Calculated properties

When Hg₂TeF₅ (#5) (wavelength: 633, thickness: 10) is calculated with DFT-r2SCAN, the polarization contrast in reflectance at 633 nm is 56 points. We ran DFT-r2SCAN on PrCuSi (P63/mmc) and found that its interband ε2 at 3 eV is 9.5 and its interband ε2 at 5 eV is 10. We ran r2SCAN+rVV10 on Cs₃PuCl₇ (#8) and found that its magnetic moment is 0.36 μB per atom. When CoV (#221) is calculated with DFT-r2SCAN (remark: doubtful: the average over energy may be far from the value at the Fermi level itself, and can even change the other way), the density of states within about 0.2 eV of the Fermi energy is 0.521 states/eV per atom. When BaCdO₂ (#166) is calculated with PET-OMAD-S (machine-learned potential), the G_Hill is 20.66 GPa, the Young's modulus E in the Hill approximation is 57.78 GPa, the elastic modulus C11 is 126.4 GPa, the elastic modulus C12 is 91.98 GPa, the elastic modulus C13 is 66.37 GPa and the elastic modulus C33 is 149.4 GPa. When an Ag substitutional on Cd in CdPdF₆ (#148) is calculated with r2SCAN with HSE06 band edges, the FWHM at 300 K of the luminescence from hole capture by a centre of charge -1 is 0.36 eV. We ran HSE06 with spin–orbit coupling on a GeSn (3.125% Sn)/ZnMgSe (93.75% Zn) heterostructure grown on GaAs(110) (remark: this method failed a lab check: barrier for electrons) and found that its ΔEc (Zn₀.₉₃₇₅Mg₀.₀₆₂₅Se relative to Ge₀.₉₆₈₇₅Sn₀.₀₃₁₂₅) is 0.107 eV. When a N substitutional on O next to a H interstitial defect in monoclinic HfO₂ (#14) is calculated with DFT-HSE06 (remark: the host may rearrange around N_O–H_i(+6); N_O–H_i(+6) may not be converged; the host may rearrange around N_O–H_i(+5); N_O–H_i(+5) may not be converged), the trap level Et − Ev (+6/+5) is 0.33 eV and the trap depth Ec − Et (+6/+5) is 5.36 eV. We ran r2SCAN+rVV10 on a SnS₂ (0001) (P-3m1)/BaSe₃ (100) (P-42₁m) junction and found that its work per unit area to separate the interface into two free surfaces is 0.205 J m⁻², its closest atomic contact across the interface is 2.86 angstrom and its interface dipole potential step ΔV is 0.184 eV. We ran DFT-r2SCAN on Ti₃Mn₂Ga₃ (#189) and found that its interband ε2 at 3 eV is 16 and its interband ε2 at 5 eV is 9.7. When MgAl₂Se₄ (#121) is calculated with r2SCAN and r2SCAN+rVV10, the ordinary refractive index is 2.262 and the refractive index nc (E ∥ c) is 2.189. We ran PBE+D3 on barringerite (Fe₂P) and found that its formation enthalpy is -0.56 eV/atom. Experiment gives it a formation enthalpy of -161 kJ/mol (298 K). When a WN (10-10) (P-6m2)/HfSe₃ (001) (P2₁/m) junction is calculated with r2SCAN+rVV10, the closest atomic contact across the interface is 3.22 angstrom and the interface dipole potential step ΔV is 0.01 eV. We ran r2SCAN+rVV10 on CaBi (#123) and found that its lightness (L*) is 83, its colour parameter a* is 1, its yellowness (b*) is 37 and its C*ab is 37. We ran DFT-PBEsol on Sr₂Ni₄GeP₃ (#38) (remark: doubtful: it relaxed to a cell whose proportions differ from the given one's by over 8%) and found that its formation enthalpy is -0.78 eV/atom. We ran DFT-r2SCAN on Hf₂B₃ (#63) and found that its formation enthalpy is -0.96 eV/atom.